{"compound": "rhodium trifluoride", "space_group": "Fd-3m, #227", "method": "r2SCAN", "E above hull [meV per atom]": 31, "E_coh [eV atom⁻¹]": 3.80, "crystal density [g/cc]": 3.92}
{"compound": "Al2Na2As3", "space_group": "P2_1/c, #14", "method": "r2SCAN", "E above hull [meV per atom]": 0.0, "E_coh [eV atom⁻¹]": 3.20, "crystal density [g/cc]": 3.39}
{"compound": "NiHg2CuF8", "space_group": "P-1, #2", "method": "r²SCAN+U", "E above hull [meV per atom]": 53, "crystal density [g/cc]": 7.12, "heat of formation with spin-orbit effects included [eV atom⁻¹]": -1.792}
{"compound": "zinc oxysulfate", "space_group": "Cmcm, #63", "method": "r2SCAN", "E above hull [meV per atom]": 7, "E_coh [eV atom⁻¹]": 4.13, "crystal density [g/cc]": 3.88}
{"compound": "C12H12N6O4", "space_group": "P-1, #2", "method": "r²SCAN+rVV10", "E above hull [meV per atom]": 345, "E_coh [eV atom⁻¹]": 4.86, "crystal density [g/cc]": 1.55}
{"compound": "Sn2CrF6", "space_group": "P-1, #2", "method": "r²SCAN+U+rVV10", "E above hull [meV per atom]": 110, "crystal density [g/cc]": 4.84, "heat of formation with spin-orbit effects included [eV atom⁻¹]": -2.449}
{"compound": "C9H8N2O6", "space_group": "P-1, #2", "method": "r²SCAN+rVV10", "E above hull [meV per atom]": 308, "E_coh [eV atom⁻¹]": 5.00, "crystal density [g/cc]": 1.71}
{"compound": "Sc2SrBa2O6", "space_group": "I4/mmm, #139", "method": "r2SCAN", "E above hull [meV per atom]": 0.0, "E_coh [eV atom⁻¹]": 6.18, "crystal density [g/cc]": 5.18}
{"compound": "C7H9AgF4O4S2", "space_group": "P-1, #2", "method": "r²SCAN+rVV10", "E above hull [meV per atom]": 245, "E_coh [eV atom⁻¹]": 4.38, "crystal density [g/cc]": 2.35}
{"compound": "BiRhSe3O9", "space_group": "P2_12_12_1, #19", "method": "r2SCAN", "E above hull [meV per atom]": 0.0, "E_coh [eV atom⁻¹]": 3.86, "crystal density [g/cc]": 5.49, "heat of formation with spin-orbit effects included [eV atom⁻¹]": -0.905}
{"compound": "In2MnZnF6", "space_group": "Fm-3m, #225", "method": "r²SCAN+U", "E above hull [meV per atom]": 62, "crystal density [g/cc]": 5.28}
{"compound": "antimony(III) oxyfluoride", "space_group": "P2_1/m, #11", "method": "r²SCAN+rVV10", "E above hull [meV per atom]": 21, "E_coh [eV atom⁻¹]": 4.10, "crystal density [g/cc]": 5.13, "heat of formation with spin-orbit effects included [eV atom⁻¹]": -1.910}